First-principles data

r²SCAN+U gives MgNiGe2O6 (space group C2/c) an energy above hull (E_hull) of 13 meV per atom and a ρ_calc of 4.98 g/cc.